monoclinic AlGa3N4 (010) [wurtzite (11-20)]/trigonal GeO2 (10-10); r²SCAN+rVV10; minimum interfacial distance 1.75 Å
Sr2CN2BrI [Cm]; PET-MAD-S 1.6 (machine-learned potential); arithmetic mean of the Voigt and Reuss shear moduli 13.41 GPa; VRH Young's modulus 34.63 GPa; ν_VRH 0.291; vL (polycrystal) 3.409 km/s; transverse sound velocity vt of the polycrystalline aggregate 1.851 km/s; Debye temperature ΘD from the average sound velocity 208.7 K
Ba2PbZrO6 [Fm-3m]; r2SCAN meta-GGA; ΔE_hull 0.0 meV/atom; cohesion energy 5.73 eV/atom; density 7.28 g/cm³; ΔHf (incl. SOC) -2.738 eV/atom
cubic SrSe (100)/orthorhombic BaCeO3 (010); r²SCAN+rVV10; work of separation 1.11 J/m²; minimum interfacial distance 2.64 Å; interface dipole 1.71 eV
Ag2MgGeTe4 [I-42m]; HSE06 + spin-orbit coupling; Seebeck coefficient along a at zero doping and T = 300 K -536 μV/K; Seebeck coefficient along a at zero doping and T = 600 K -258 μV/K; Seebeck coefficient along a at zero doping and T = 900 K -137 μV/K; Seebeck coefficient Sc of the undoped material at 300 K -654 μV/K; Seebeck coefficient Sc of the undoped material at 600 K -192 μV/K; Seebeck coefficient Sc of the undoped material at 900 K -2 μV/K
NaYRuH6 [F-43m], substitutional magnesium impurity at the yttrium site (Mg_Y), growth conditions most conducive to defect formation; r²SCAN with HSE06 band edges (remark: further charges may be stable); defect formation energy at mid-gap 2.62 eV
Ca2B2O5 [P21/c]; HSE06 hybrid DFT; calculated bandgap 6.52 eV
Ru2Mo3N5 [P-6m2]; PET-MAD-S 1.6 (machine-learned potential); min. optical phonon freq. at Γ (imag. as negative) -146.8 cm-1
Ba9Ca3La4Fe8O30 [P1]; r²SCAN+U; average QTAIM charge of Ba 1.56 e; average QTAIM charge of Ca 1.59 e; average QTAIM charge of La 2.11 e; average QTAIM charge of Fe 1.73 e; average QTAIM charge of O -1.37 e
CuMgZn2S4 [I-42m]; r2SCAN meta-GGA; magnetic moment per atom 0.10 Bohr magnetons per atom
LaCu4P3 [P4/nmm], neutral missing lanthanum atom (v_La), μ_La at the La-rich limit; r2SCAN meta-GGA; defect formation enthalpy ΔHf 3.68 eV
LiAgNpBr6 [P-31c]; r²SCAN+U; average Bader volume of Li 4.0 Å^3; average Bader volume of Ag 20.7 Å^3; average Bader volume of Np 19.6 Å^3; average Bader volume of Br 36.8 Å^3
Sc6P3SeS2 [C2/m]; r2SCAN meta-GGA; ρλ product along the least favorable axis 20.7 ×10⁻¹⁶ Ω m²
Ag3Cu2 [R-3m], substitutional lead impurity at the silver site (Pb_Ag) (next to 12 Ag), sublattice concentration 1/21; SG4 (remark: doubtful); substitution energy E_sub 0.56 eV
Ba2Sn [Pnma]; r²SCAN shifted to the HSE06 gap; static index of refraction (electronic only) 4.01; high-frequency relative permittivity 16.1; refractive index at a wavelength of 589 nm 3.08; birefringence in the long-wavelength limit 0.047; Δn(589 nm) 0.259; photon energy at which the direct absorption coefficient reaches 1 μm⁻¹ 0.42 eV
silicon dioxide (SiO2) [Cc], missing oxygen atom (v_O), at (0.44, 0.44, 0.02) on Wyckoff site 4a, growth optimized to form this defect; r²SCAN with HSE06 band edges (remark: further charges may be stable; From another starting structure this defect rearranged the whole cell, so a lower form exists, its energies are upper limits, and its levels may be wrong); formation energy in the +1 charge state with the Fermi level at the valence band maximum -0.43 eV; formation energy in the 0 charge state with the Fermi level at the valence band maximum 0.96 eV
BaMgAs2 [Fmm2]; r²SCAN + spin-orbit coupling (remark: The undoped crystal's own electrons and holes change the coefficient by 10 μV/K or more up to 10²⁰ per cm³ at 300 K, up to 10²¹ at 600 K and up to 10²¹ at 900 K, and the second set's often at heavier doping and lower temperature too. Those values, of which some even have their sign reversed, hang on the gap, and on giving electrons and holes the same relaxation time. r2SCAN usually makes a gap too narrow. HSE06 gives these bands a gap of 0.12 eV); electrical conductivity per relaxation time σ/τ of the undoped material at 300 K 9.6 ×10¹⁸ per Ω m s; electrical conductivity per relaxation time σ/τ of the undoped material at 600 K 20 ×10¹⁸ per Ω m s; electrical conductivity per relaxation time σ/τ of the undoped material at 900 K 29 ×10¹⁸ per Ω m s
CuHg2GaTe4 [I-4]; r²SCAN+rVV10; ΔE_hull 0.0 meV/atom; cohesion energy 2.57 eV/atom; density 7.11 g/cm³; ΔHf (incl. SOC) -0.245 eV/atom
La3RuIn [P63/mmc]; r2SCAN meta-GGA; ωp 2.02 eV; root-mean-square Fermi velocity 3.10 ×10⁵ m/s; ρ0λ product 42.6 ×10⁻¹⁶ Ω m²; smallest principal plasma frequency 1.95 eV; highest plasma frequency ωp in any direction 2.15 eV; best-axis ρλ 38.8 ×10⁻¹⁶ Ω m²
Ba2Nd2Cu2Ti2O11 [P4/mmm], (112) surface, ending in Cu over O (out of TiO2), half a plane of Ba2O2, 2 O, TiO (out of TiO2) and Nd2O; r2SCAN meta-GGA; vacuum work function 4.10 eV
InGa3AlN5 [R3m]; r2SCAN meta-GGA; conduction-band effective mass 0.17 m_0
Ca2ZrSnN4 [P2/m], pressure: 4 GPa; HISS; calculated bandgap 2.82 eV
LaAuOS [Cmme], neutral missing gold atom (v_Au), 32-site supercell, all Δμ = 0 relative to the elemental phases; SevenNet-l3i5 (machine-learned potential); defect formation enthalpy ΔHf 0.32 eV
RbPaSe2S [P4/mmm]; r²SCAN+rVV10; Pa–S nearest-neighbor distance 2.60 Å; Pa–Se nearest-neighbor distance 2.74 Å; Rb–Se nearest-neighbor distance 3.78 Å
ordered ZrAs0.75P0.25 [P-3m1]; r2SCAN meta-GGA; density of states at the Fermi level 0.30 per eV per atom
HfNiSi [Pnma], conduction electrons; r²SCAN + spin-orbit coupling (remark: The undoped crystal's own electrons and holes change the coefficient by 10 μV/K or more up to 10²¹ per cm³ at 300 K, up to 10²¹ at 600 K and up to 10²¹ at 900 K, and the second set's often at heavier doping and lower temperature too. Those values hang on the overlap, and on giving electrons and holes the same relaxation time. HSE06 gives these bands no gap); S at carrier concentration 1e+18 cm⁻³ and T = 300 K -44 μV/K; S at carrier concentration 1e+19 cm⁻³ and T = 300 K -45 μV/K; S at carrier concentration 1e+20 cm⁻³ and T = 300 K -53 μV/K; S at carrier concentration 1e+21 cm⁻³ and T = 300 K -65 μV/K
Y3AlSe2 [Immm]; r²SCAN+rVV10; volume per atom 24.8 Å^3/atom
Eu2AlSbO7 [Imma]; r2SCAN meta-GGA; average QTAIM charge of Eu 2.07 e; average QTAIM charge of Al 2.59 e; average QTAIM charge of Sb 3.08 e; average QTAIM charge of O -1.40 e
strontium dioxide (SrO2) [Pa-3]; HSE06 hybrid DFT; min. optical phonon freq. at Γ (imag. as negative) 86.79 cm-1
Li3WRh4 [I4/mmm]; r2SCAN meta-GGA; ωp 4.72 eV; root-mean-square Fermi velocity 5.76 ×10⁵ m/s; ρ0λ product 13.3 ×10⁻¹⁶ Ω m²; smallest principal plasma frequency 4.40 eV; highest plasma frequency ωp in any direction 4.87 eV; best-axis ρλ 12.2 ×10⁻¹⁶ Ω m²
La4RhGa12 [Im-3m]; r2SCAN meta-GGA; density of states at the Fermi level 0.37 per eV per atom
Sr7CaMn4Fe4O24 [R3m]; HSE06 hybrid DFT; maximum magnitude of the atomic-sphere moment μ(Fe) 3.57 μB; maximum magnitude of the atomic-sphere moment μ(Mn) 2.77 μB